AlScGaInO6 in #8
functional: DFT (PBEsol)
volume of the conventional unit cell: 236.2 Å³
number of atoms in the cell: 20
volume per atom: 11.81 Å³

GaAl3Sr in #66
functional: PET-OMat-S (machine-learned potential)
volume of the conventional unit cell: 445.9 Å³
number of atoms in the cell: 20

Be3Hg2S4Se in #160
functional: PET-OMat-S (machine-learned potential)
volume of the conventional unit cell (hexagonal axes): 578.6 Å³
number of formula units Z: 3

Sc2Ge2Te5 in #164
functional: optB88-vdW
volume of the unit cell: 264.8 Å³
number of formula units Z: 1
volume per atom: 29.42 Å³